Calculated properties

La2Te4SeS in Amm2 by r²SCAN+rVV10 (remark: without LO-TO splitting) -> highest-frequency Γ mode without LO–TO splitting 229 cm^-1